HSE06 gives a substitutional arsenic atom paired with hydrogen at an interstitial site in C (Fd-3m) (remark: As_C–H_i(+2) is lower with its parts further apart) an E(2+/+) - E<sub>VBM</sub> of 0.69 eV and an E<sub>CBM</sub> - E(2+/+) of 4.62 eV.